DFT results

Compound & Space group & Functional & Remark & Net magnetic moment [μB per formula unit] \\
\hline
orthorhombic iron pernitride (FeN$_2$) & Pnnm & DFT-PBEsol & - & 0.05 \\
orthorhombic Tl$_2$TiO$_3$ & Pnma & DFT-r2SCAN & - & 0.00 \\
Na2MgSiO4 & Pc & DFT-HSE06 & - & 0.00 \\
MnIr8 & I4/mmm & DFT-PBEsol & - & 1.13 \\
tetragonal TaFeNi$_2$ & I4/mmm & DFT (LDA) & another spin order may be lower & 1.64 \\
Bi4As2S3 & P-3m1 & HSE06+D3 & - & 0.00 \\
Cu2CdSnTeSe3 & Cm & r2SCAN+rVV10 & - & 0.00 \\
hexagonal Ba$_3$BiN & P6$_3$/mmc & r2SCAN+rVV10 & - & 0.00 \\
cubic CeSn$_3$ & Pm$\bar{3}$m & LAK & in its own antiferromagnetic order & 0.00 \\
cubic Na$_2$TcPb & F$\bar{4}$3m & DFT-r2SCAN & - & 0.00 \\
ReMnB & Pnma & DFT-PBE & - & 0.00 \\
KV2S4 & P2/m & r2SCAN+rVV10 & the magnetic order is undecided & 3.00 \\
tetragonal MgNi$_2$IrC & P4/mmm & DFT-r2SCAN & - & 0.00 \\
rhombohedral Li$_2$Ni$_4$Al$_3$Sn & R3m & DFT-r2SCAN & - & 0.00 \\
CuPt-ordered Ga$_2$AsP & - & r2SCAN+rVV10 & - & 0.00 \\
LaScN2 & P4/nmm & DFT-HSE06 & - & 0.00 \\